rhombohedral Tl2O3 (thallium sesquioxide) in R-3 / HSE / calculated smallest valence-to-conduction band separation at the same k-point 0.21 eV [observed: Tl2O3 (avicennite, Ia-3): band gap = 1.6 eV]
largely disordered Ca3Ba/amorphous hafnium oxide interface, with 2 interfacial O atoms per nm² / r²SCAN (remark: a learned potential made the glass; this method failed its lab check) / effective gate work function φm,eff 3.292 eV
monoclinic NaCu2(SO4)2(OH)·H2O in Cm / r²SCAN / net spin moment 0.0 μB/atom
Cs2SrV2O7 in C2/c / r2SCAN shifted to the HSE06 gap / static refractive index n(0) 1.81 / ε∞ 3.28 / 589 nm refractive index 1.85 / static electronic birefringence 0.088 / refractive-index anisotropy at 589 nm 0.094 / Abbe value 31
tetragonal HfTiCo2Ir2Zn2 in P-4m2 / r²SCAN / G-modulus 69.3 GPa / elastic modulus 185 GPa / Poisson ratio 0.33 / theoretical density 12.8 g/cm³ / hydrostatic bulk modulus 185 GPa / AU 1.8
rhombohedral Rh2O3 (rhodium sesquioxide) in R-3c / r²SCAN / average volume per atom 11 A^3/atom
Rb3Sc2Cl9 in R-3c / HSE / calculated smallest valence-to-conduction band separation at the same k-point 5.31 eV / calculated SOC-corrected band gap 5.30 eV
orthorhombic CaAu2In3 in Pmc2_1 / r²SCAN / elastic tensor component C11 87.5 GPa / elastic tensor component C12 62.5 GPa / elastic tensor component C13 50.6 GPa / elastic tensor component C22 105 GPa / elastic tensor component C23 55.8 GPa / elastic tensor component C33 87.9 GPa